Calculated properties

HSE06+D3 predicts that C14H8Hg2I4S6 (P-1) (remark: doubtful: the cell may not be fully relaxed) has a volume of the unit cell of 644.3 Å³ and a number of atoms in the cell of 34. SevenNet-l3i5 (machine-learned potential) gives inverse Heusler CuMn2Si a unit-cell volume (16 atoms) of 182.7 Å³. GGA-PBEsol predicts that Ag3Mn (I4/mmm) (remark: not the ground state) has a cell volume V (Z = 4) of 259.7 Å³. r2SCAN+rVV10 gives C11H19NO (P-1) a unit-cell volume of 523.5 Å³ and a number of formula units Z of 2. BLYP predicts that Sr2NF (R-3m) has a conventional cell volume (hexagonal axes, Z = 3) of 241.5 Å³. rev-vdW-DF2 predicts that SnGeTe2 (Pmn21) has a unit cell volume of 239.8 Å³ and a number of formula units Z of 2. r2SCAN+D3(BJ) predicts that carbon tetrafluoride (CF4) (C2/c) (remark: doubtful) has a cell volume V (Z = 4) of 252.8 Å³. GGA-PBEsol gives HoSb (Fm-3m) a cell volume of 230.0 Å³ and a number of formula units Z of 4. GGA-PBE predicts that ordered Sc0.8In0.2N (C2/m) has a cell volume (20 atoms) of 236.8 Å³. r²SCAN predicts that NiPrGe3 (Cmmm) has a volume of the unit cell (20 atoms) of 378.6 Å³ and a volume per atom of 18.93 Å³. r2SCAN+D3(BJ) gives SnGe3S4Se2Te2 (Cm) a unit cell volume (24 atoms) of 592.6 Å³ and a volume per atom of 24.69 Å³. GGA-PBEsol predicts that Fe2CoNi4 (R3m) has a unit cell volume (hexagonal axes, 21 atoms) of 222.3 Å³ and a volume per atom of 10.59 Å³. r²SCAN predicts that AlPd3NiGe3 (Pm) has a cell volume V of 121.8 Å³, a number of formula units Z of 1 and a volume per atom of 15.23 Å³. r2SCAN+rVV10 predicts that K5OI2Br (Immm) has a unit cell volume of 626.4 Å³ and a number of atoms in the cell of 18. GGA-PBEsol predicts that AlLi2BSe4 (I-4) has a cell volume V (16 atoms) of 324.4 Å³. MACE-MPA-0 (machine-learned potential) predicts that BiScCa2O6 (R-3) has a cell volume (hexagonal axes) of 411.9 Å³ and a number of atoms in the cell of 30.